{"compound": "hexagonal K₅AuP₂", "space_group": "P6₃/mmc", "method": "r²SCAN+rVV10", "mean Bader basin volume (K) [Å³]": 24.6, "mean Bader basin volume (Au) [Å³]": 35.6, "mean Bader basin volume (P) [Å³]": 46.9}
{"compound": "SnAs", "space_group": "C2/m", "system": "interstitial H", "method": "the study of a defect (r²SCAN+rVV10, against HSE06's band edges)", "defect's formation energy in mid-gap, under the growth that favours it [eV]": 1.33}
{"compound": "F-43m BAs (111)B covered by F-43m BeS (111)A, fit 4", "method": "r²SCAN+rVV10 with dielectric-dependent hybrid r²SCAN band edges", "remark": "not checked against measurements", "valence offset (film less substrate) [eV]": -2.39}
{"compound": "monoclinic ZnBeTe₂", "space_group": "Cm", "method": "HSE06", "electronic permittivity": 7.11, "refractive index": 2.67, "birefringence": 0.020, "reflectance below the gap": 0.207, "electronic polarisability [Å³ per formula unit]": 16.1}
{"compound": "orthorhombic Mg₂BN₂Cl", "space_group": "Pbca", "method": "r2SCAN", "shear modulus [GPa]": 33.3, "Young's modulus [GPa]": 87.4, "Poisson ratio": 0.31, "density [g/cm³]": 2.39, "hydrostatic bulk modulus [GPa]": 75.5, "universal anisotropy index": 0.54, "measured": "Mg2BN2Cl (orthorhombic): density = 2.385 g/cm³ (powder, X-ray density)"}
{"compound": "trigonal Sc₃ZrC₂Te₂", "space_group": "P3m1", "method": "r2SCAN", "colour CIELAB (L*)": 68, "colour CIELAB (a*)": 0.00, "colour CIELAB (b*)": 4, "colour CIELAB (C*)": 4}
{"compound": "SrRhCuSb2", "space_group": "P4/nmm", "method": "r2SCAN", "remark": "metallic, and in good metals electrons carry most of the heat", "bulk over shear modulus": 3.09, "longitudinal sound speed [km/s]": 3.99, "transverse sound speed [km/s]": 1.90, "mean sound speed [km/s]": 2.13, "Debye temperature [K]": 225, "minimum lattice thermal conductivity [W/(m K)]": 0.55}
{"compound": "cubic WCrMn₄", "space_group": "F-43m", "system": "Mo replacing W, 1 in 4", "method": "HSE06", "density of states within about 0.4 eV of the Fermi level [states/eV per atom]": 0.876}
{"compound": "Ru4PtAl5", "space_group": "P4/mmm", "system": "on the lattice of Co4PtAl5", "method": "PBEsol", "lowest optical phonon at the zone centre (negative if imaginary) [cm⁻¹]": 84.17}
{"compound": "amorphous B0.8P0.2O1.7 on monolayer WS2", "method": "r2SCAN", "remark": "a learned potential made the glass; this method failed its lab check", "insulator density [g/cm³]": 1.736, "insulator's optical permittivity": 1.972}
{"compound": "triclinic Zn₂GeSiSb₃As", "space_group": "P1", "method": "MACE-MPA-0 (machine-learned potential)", "transverse speed of sound in a polycrystal [km/s]": 1.963, "elastic Debye temperature [K]": 217.7}
{"compound": "rhombohedral Mg₂ZrSnO₆", "space_group": "R3", "system": "hole carriers", "method": "r²SCAN + spin-orbit coupling", "remark": "The holes are so heavy that they may hop rather than move in bands, which the calculation assumes", "Seebeck coefficient at 600 K (doping 1e+18 per cm³) [μV/K]": 890, "Seebeck coefficient at 600 K (doping 1e+19 per cm³) [μV/K]": 691, "Seebeck coefficient at 600 K (doping 1e+20 per cm³) [μV/K]": 493, "Seebeck coefficient at 600 K (doping 1e+21 per cm³) [μV/K]": 295}
{"compound": "monoclinic Na₂YSbO₄", "space_group": "P2/m", "method": "PBEsol", "bulk modulus [GPa]": 85}
{"compound": "orthorhombic PN₂H", "space_group": "P2₁2₁2₁", "method": "r2SCAN", "electron Frohlich coupling": 1.61, "electron polaron binding [meV]": 178, "hole Frohlich coupling": 1.80, "hole polaron binding [meV]": 199, "hole polaron mass [m_e]": 2.1}
{"compound": "trigonal InHfS₂", "space_group": "P3m1", "method": "r²SCAN+rVV10", "unscreened plasma energy of free electrons [eV]": 4.37, "least unscreened plasma energy over polarisations [eV]": 1.72, "lowest plasmon [eV]": 2.13, "width of clear window above plasmon [eV]": 0.00, "sunlight absorbed by an opaque piece [%]": 50, "daylight through a 10 nm film [%]": 71}
{"compound": "monoclinic Sr₈Ga₂Ge", "space_group": "C2/m", "method": "r2SCAN", "field gradient Vzz (Ga) [×10²¹ V/m²]": -5.08, "field gradient's asymmetry (Ga)": 0.82, "quadrupole coupling size (Ga) [MHz]": 21.0, "highest NQR line (Ga) [MHz]": 11.6, "field gradient Vzz (Ge) [×10²¹ V/m²]": 3.89, "field gradient's asymmetry (Ge)": 0.10}